DFT results

We ran HSE06+SOC on negative charge carriers (e⁻) in rhombohedral O$_{3}$SiSn [No. 148] and found that its thermopower at 900 K for a doping level of 1e+18 cm⁻³ is -726 μV/K, its thermopower at 900 K for a doping level of 1e+19 cm⁻³ is -527 μV/K, its thermopower at 900 K for a doping level of 1e+20 cm⁻³ is -329 μV/K and its thermopower at 900 K for a doping level of 1e+21 cm⁻³ is -134 μV/K.

When GaAl3N2As2 [Cm] (-1.5% biaxial strain in the (010) plane) is calculated with DFT (r2SCAN), the unit-cell edge length a is 12.75 angstrom, the unit-cell parameter b is 3.590 angstrom, the unit-cell edge length c is 6.044 angstrom, the density is 4.436 g/cm3, the average nearest-neighbour interatomic distance is 2.062 angstrom and the min. N–1NN distance is 1.950 angstrom.

When trigonal Ir$_{2}$Mo$_{3}$NiSi$_{3}$ [No. 156] (lattice parameters set to Mo$_{3}$Co$_{2}$NiSi$_{3}$ values) is calculated with DFT (r2SCAN), the DOS within ~0.2 eV of E$_{F}$ is 0.474 states/eV per atom.

We ran r2SCAN+U on tetragonal MnO$_{6}$Pb$_{2}$Re [No. 107] and found that its 6s-projected electron count per Pb site in the occupied bands is 1.8, its centre of gravity of the occupied Pb 6s states with respect to the top of the valence band is -7.41 eV, its 6p-projected electron count per Pb site in the occupied bands is 0.9, its centre of gravity of the occupied Pb 6p states with respect to the top of the valence band is -4.84 eV, its 3d-projected electron count per Mn site in the occupied bands is 5.1 and its centre of gravity of the occupied Mn 3d states with respect to the top of the valence band is -3.49 eV.

When selenium at the phosphorus position (Se$_{\mathrm{P}}$) in ZB indium phosphide is calculated with DD-RSH-CAM (remark: further charges may be stable), the (+/0) level's depth below the conduction band minimum is 0.00 eV. Measurements on InP (F-43m) find a defect level below the conduction band of 7 meV (for Se, donor).

We ran r2SCAN+rVV10 on C13H14MnNO3 [C2] and found that its E$_{hull}$ is 229 meV per atom, its E$_{coh}$ per atom is 4.90 eV per atom and its density is 1.65 g/cm3.

When YRu2SiC [Cmcm] is calculated with DFT (r2SCAN), the normalized first moment of the occupied C 2p projected density of states about E$_{F}$ is -4.39 eV.

We ran r2SCAN with HSE06 band edges on sulfur at the oxygen position (S$_{\mathrm{O}}$) in monoclinic AgMoO$_{6}$P [No. 14] (Wyckoff position 4e at (0.04, 0.16, 0.76)) and found that its zero-phonon line (ZPL) for electron capture at q = +1 is 2.23 eV, its E$_{rel}$ (e⁻ capture at q = +1) is 0.64 eV, its mean phonon energy E$_{ph}$ for capture of an electron by the +1 charge state is 61 meV, its configuration-coordinate crossing-point barrier for electron capture by the +1 charge state is 1.00 eV, its emission peak energy for radiative electron capture in charge state +1 is 1.59 eV and its 300 K emission peak width (FWHM) for capture of a CBM electron by the +1 charge state is 0.51 eV.

When Y2Cu2Sn [P4/mbm] is calculated with DFT (r2SCAN), the rigidity modulus is 37 GPa and the E-modulus is 96 GPa.

We ran DFT (r2SCAN) on NiIr5 [Pmmn] and found that its 3d-projected electron count per Ni site in the occupied bands is 8.8, its normalized first moment of the occupied Ni 3d projected density of states about E$_{F}$ is -2.17 eV, its 5d-projected electron count per Ir site in the occupied bands is 7.8 and its normalized first moment of the occupied Ir 5d projected density of states about E$_{F}$ is -4.00 eV.

When monoclinic Na$_{3}$Te$_{6}$Ti$_{2}$V [No. 12] is calculated with r2SCAN+rVV10 shifted to the HSE06 gap, the refractive index (589 nm, nearly ⊥ bc plane) is 3.03, the refractive index n$_{b}$ at 589 nm is 3.01 and the n (λ = 589 nm, E at 7° to c) is 3.32.

We ran MACE-MPA-0 (machine-learned potential) on W2CoPtSi2 [R-3m] (remark: doubtful: it relaxed to a cell whose proportions differ from the given one's by over 8%) and found that its cell volume per atom is 15.9 Å³ per atom.

When negative charge carriers (e⁻) in monoclinic AgAuP$_{3}$ [No. 12] is calculated with r2SCAN+SOC (remark: The undoped crystal's own electrons and holes change the coefficient by 10 μV/K or more up to 10¹⁸ per cm³ at 300 K, up to 10¹⁹ at 600 K and up to 10¹⁹ at 900 K, and the second set's often at heavier doping and lower temperature too. Those values hang on the gap, and on giving electrons and holes the same relaxation time. r2SCAN usually makes a gap too narrow. HSE06 gives these bands a gap of 0.56 eV), the thermopower at room temperature for a doping level of 1e+18 cm⁻³ is -340 μV/K, the thermopower at room temperature for a doping level of 1e+19 cm⁻³ is -172 μV/K and the thermopower at room temperature for a doping level of 1e+20 cm⁻³ is -45 μV/K.

When monoclinic CrMnO$_{6}$Y$_{2}$ [No. 14] is calculated with r2SCAN+U, the E$_{hull}$ is 9 meV per atom and the density is 5.68 g/cm3.

We ran DFT (r2SCAN) on B1 zirconium carbide and found that its principal plasma energy ratio ħω_p,mid/ħω_p,max is 1, its flat-surface absorptance averaged over the solar spectrum is 52 %, its visible light transmittance of a film 10 nm thick is 32 %, its Q$_{LSP}$ (−ε′/ε″) at 633 nm is 0.00, its R(633 nm) is 46 % and its polarised reflectance contrast ΔR at 633 nm is 0 points.

We ran DFT (r2SCAN) on hexagonal Mn$_{2}$Si [No. 194] and found that its density of states at the Fermi level is 0.34 per eV per atom.

We ran r2SCAN+U on monoclinic Fe$_{3}$O$_{14}$P$_{4}$Sr [No. 14] (for T = 300 K) and found that its median MFP of heat-carrying phonons is 26 nm, its median v$_{g}$ (heat carriers) is 3.1 km/s and its median lifetime of heat-carrying phonons is 7.3 ps.

We ran r2SCAN+rVV10 with HSE06 band edges on hexagonal K$_{3}$Sb(10-10) with a monoclinic MoTe$_{2}$(001) overlayer, fit 2 (remark: this method failed a lab check: a barrier's change between two metals on one substrate) and found that its n-type SBH is 0.575 eV and its p-type SBH is 0.294 eV.

We ran DFT (r2SCAN) on Cu3Zn2Al [P-3m1] and found that its density is 7.67 g/cm3, its energy relative to the most stable decomposition products is 14 meV per atom, its E$_{coh}$ per atom is 3.20 eV per atom and its total DOS at the Fermi energy is 0.21 per eV per atom.

When monoclinic CdCu$_{2}$GeSe$_{2}$Te$_{2}$ [No. 5] is calculated with HSE06+D3, the computed direct gap E$_{g}$^dir is 0.95 eV, the computed band-gap energy (incl. SOC) is 0.82 eV, the density is 6.09 g/cm3 and the energy relative to the most stable decomposition products is 9 meV per atom.

We ran hybrid DFT (HSE06) on LaNiGe [I41md] and found that its formation energy is -0.78 eV per atom.

We ran r2SCAN+rVV10 on cubic At$_{6}$CeCs$_{2}$Li [No. 225] and found that its 6p-projected electron count per At site in the occupied bands is 5.5 and its centre of gravity of the occupied At 6p states with respect to the top of the valence band is -2.18 eV.

When tetragonal Ba$_{2}$CuPt$_{3}$Sn$_{4}$ [No. 115] ([001] axis strained uniaxially by +4.5%) is calculated with HISS+SOC, the DOS within ~0.2 eV of E$_{F}$ is 0.413 states/eV per atom.

When monoclinic vanadyl molybdate [No. 8] is calculated with r2SCAN+U+rVV10 and HSE06, the static dielectric constant ε$_{0}$ is 13.6.

When cubic Nb(110) deposited on orthorhombic SiSe$_{2}$(010) is calculated with r2SCAN+rVV10, the shortest interfacial contact distance is 2.45 angstrom and the interfacial dipole energy is -0.205 eV.

When tetragonal BGeNi$_{4}$ [No. 123] is calculated with PBEsol+DMFT, the largest screened d-shell local moment in the paramagnetic phase is 0.014 Bohr magnetons, the maximum equal-time d-shell moment is 1.016 Bohr magnetons and the effective mass enhancement is 1.254.

When amorphous zirconium titanium tantalum oxide (Zr$_{0.67}$Ti$_{0.25}$Ta$_{0.08}$O$_{2.04}$) is calculated with r2SCAN+rVV10 (remark: a learned potential made the glass), the density is 5.47 g/cm3.

We ran DFT (r2SCAN) on orthorhombic strontium stannate [No. 62] and found that its magnetic moment per atom is 0.00 μB per atom.

When Be4IrAl [F-43m] is calculated with SevenNet-0+D3(BJ) (machine-learned potential) (remark: without LO-TO splitting), the highest phonon wavenumber at q = 0 (without LO–TO splitting) is 833 cm-1.

We ran r2SCAN with HSE06 band edges on interstitial sulfur (S$_{\mathrm{i}}$) in wurtzite zinc sulfide [No. 186] and found that its E$_{ZPL}$ (hole capture, initial charge -2) is 2.74 eV, its relaxation energy for hole capture in charge state -2 is 1.00 eV, its mean phonon energy of the q → q + 1 hole-capture transition with q = -2 is 17 meV, its lower-bound estimate of the Huang–Rhys parameter S for hole trapping in charge state -2 is 59.3, its classical NMP hole-capture barrier (initial charge state -2) is 0.75 eV and its emission maximum assuming radiative hole capture by a center of charge -2 is 1.74 eV.

We ran DFT (r2SCAN) on a neutral vacancy on the scandium sublattice (V$_{\mathrm{Sc}}$) (next to 3 C) in trigonal CGa$_{2}$NSc$_{4}$ [No. 164] (32-atom cell, chemical potentials of the pure elements) and found that its defect formation enthalpy ΔH$_{f}$ is 5.68 eV.

When Ba3Sr2Si2N6 [C2/c] is calculated with DFT (r2SCAN), the Frohlich constant for electrons is 1.75, the conduction-band polaron binding energy is 79 meV, the polaron effective mass m*$_{p}$ (electron) is 0.73 m₀, the Fröhlich coupling constant α for holes is 3.64, the hole-polaron binding energy E$_{b}$ is 168 meV and the average longitudinal optical (LO) phonon energy is 44 meV.